r2SCAN meta-GGA gives Ca5MnP4 (Cm) an E above hull of 52 meV/atom, a cohesive energy per atom of 3.91 eV per atom and a D_calc of 2.56 g/cm3.
r²SCAN+U gives LiCo8O16 (P1) an E above hull of 149 meV/atom and a D_calc of 4.70 g/cm3.
r²SCAN+rVV10 gives Cs3PbGe2Br9 (P-3m1) an E above hull of 18 meV/atom, a cohesive energy per atom of 3.10 eV per atom, a D_calc of 4.59 g/cm3 and a formation energy with SOC of -1.286 eV per atom.
r²SCAN+U gives CsKNpCl6 (P-31c) an E above hull of 42 meV/atom and a D_calc of 3.20 g/cm3.
r²SCAN+rVV10 gives AgSn3Cl7 (P2_1) an E above hull of 45 meV/atom, a cohesive energy per atom of 3.14 eV per atom, a D_calc of 3.82 g/cm3 and a formation energy with SOC of -1.066 eV per atom.
r2SCAN meta-GGA predicts that Li4CaAs2 (R-3m) has an E above hull of 6 meV/atom, a cohesive energy per atom of 3.01 eV per atom and a D_calc of 2.88 g/cm3.
r²SCAN+U+rVV10 gives MnGeCl4 (C2/m) an E above hull of 48 meV/atom and a D_calc of 3.09 g/cm3.
r²SCAN+rVV10 predicts that Cs3Cu3P2 (R-3m) has an E above hull of 0.0 meV/atom, a cohesive energy per atom of 3.12 eV per atom and a D_calc of 4.84 g/cm3.
r2SCAN meta-GGA predicts that DyTa7O19 (P-6c2) (remark: 4f levels left out) has an E above hull of 0.0 meV/atom, a D_calc of 8.67 g/cm3 and a formation energy with SOC of -3.180 eV per atom.
r²SCAN+rVV10 predicts that Tl5Ag3(P2S6)2 (C2/c) has an E above hull of 0.0 meV/atom, a cohesive energy per atom of 3.44 eV per atom, a D_calc of 5.37 g/cm3 and a formation energy with SOC of -0.387 eV per atom.
r²SCAN+U+rVV10 predicts that Na6TiBr8 (R-3m) has an E above hull of 6 meV/atom and a D_calc of 3.40 g/cm3.
r²SCAN+rVV10 predicts that C13H17N3OS (P-1) has an E above hull of 192 meV/atom, a cohesive energy per atom of 4.68 eV per atom and a D_calc of 1.40 g/cm3.